DFT results

We ran r²SCAN+U+rVV10 on C7H11NNiO8 (P-1) and found that its mean Bader charge (N) is -1.32 e, its mean Bader charge (H) is 0.49 e, its mean Bader charge (Ni) is 1.39 e, its mean Bader charge (C) is 0.66 e and its mean Bader charge (O) is -1.26 e.
We ran r²SCAN+rVV10 on Y4GaI5 (C2/m, #12) and found that its mean Bader charge (Y) is 1.62 e, its mean Bader charge (Ga) is -2.49 e and its mean Bader charge (I) is -0.80 e.
When tetragonal CsAuCl3 perovskite (I4/mmm, #139) is calculated with r²SCAN+rVV10, the mean Bader charge (Cs) is 0.89 e, the mean Bader charge (Au) is 0.63 e and the mean Bader charge (Cl) is -0.50 e.
When FeCu3 (P-6m2, #187) is calculated with r2SCAN meta-GGA, the mean Bader charge (Fe) is 0.18 e and the mean Bader charge (Cu) is -0.06 e.
When cobalt sulfate (P3_121, #152) is calculated with r²SCAN+U, the mean Bader charge (Co) is 1.49 e, the mean Bader charge (S) is 4.10 e and the mean Bader charge (O) is -1.40 e.
When Dy4Po3S4 (C2/m, #12) is calculated with r²SCAN+rVV10, the mean Bader charge (Dy) is 1.88 e, the mean Bader charge (Po) is -0.77 e and the mean Bader charge (S) is -1.31 e.
We ran r2SCAN meta-GGA on NaCuMnSe2S (Cmcm) and found that its mean Bader charge (Na) is 0.87 e, its mean Bader charge (Cu) is 0.48 e, its mean Bader charge (Mn) is 1.22 e, its mean Bader charge (Se) is -0.81 e and its mean Bader charge (S) is -0.94 e.
We ran r2SCAN meta-GGA on NbWMo (I4mm, #107) and found that its mean Bader charge (Nb) is 0.68 e, its mean Bader charge (W) is -0.44 e and its mean Bader charge (Mo) is -0.24 e.